First-principles data

| formula | space group | system | theory | median free path (heat carriers) [nm] | median speed (heat carriers) [km/s] | median lifetime (heat carriers) [ps] |
|---|---|---|---|---|---|---|
| InPO4 | I4_1/amd, no. 141 | evaluated at temperature T = 300 K | r²SCAN | 22 | 3.4 | 5.1 |
| BaYSi4N7 | P63mc | at 600 K | r²SCAN | 48 | 4.0 | 9.4 |
| ErAsTe | Pnma, no. 62 | evaluated at temperature T = 300 K | r²SCAN | 25 | 2.0 | 12 |
| ZnMn3O7 | R-3, no. 148 | evaluated at temperature T = 300 K | r2SCAN+U | 180 | 4.1 | 31 |